| formula | space group | system | theory | free-to-bound emission linewidth at room temperature (electron capture in charge state 0) [eV] |
|---|---|---|---|---|
| cubic rubidium hexachloroplatinate(IV) | Fm-3m, no. 225 | Nd dopant on a Pt site (NdPt) | r2SCAN+rVV10 with HSE06 band edges | 0.60 |